First-principles data

When Sr6Ni5O15 in R32 is calculated with r2SCAN+U, the conduction-band effective mass is 5.00 m₀. We ran GLLB-SC on ScTlGeF6 in P312 (remark: doubtful) and found that its conduction-band effective mass is 2.45 m₀. We ran r²SCAN on CsTl2CdF5 in Immm and found that its conduction-band effective mass is 0.55 m₀. We ran HSE on SnGeSi8 in R3m and found that its conduction-band effective mass is 0.27 m₀. We ran r²SCAN on YSbO4 in P21/c and found that its conduction-band effective mass is 0.56 m₀. When Ag2AlBTe3Se in P1 is calculated with GGA-PBEsol, the conduction-band effective mass is 0.12 m₀. As measured, Ga2Te3 (α, cubic, F-43m) has an electron mass of 0.39 m_e. We ran r²SCAN on Ga2Te3 in P61 (remark: doubtful) and found that its conduction-band effective mass is 0.80 m₀. We ran r²SCAN on Sr3Ga2O6 in I4/mmm and found that its conduction-band effective mass is 0.38 m₀. We ran r²SCAN on MgY2HfO6 in R3 and found that its conduction-band effective mass is 0.63 m₀. When KNa4SbO5 in C2/m is calculated with r²SCAN, the conduction-band effective mass is 0.41 m₀. When Ta3SeI3Br4 in P3m1 is calculated with r2SCAN+rVV10, the conduction-band effective mass is 2.10 m₀. When Lu2C3N6 in C2/m is calculated with GGA-PBEsol, the conduction-band effective mass is 0.76 m₀.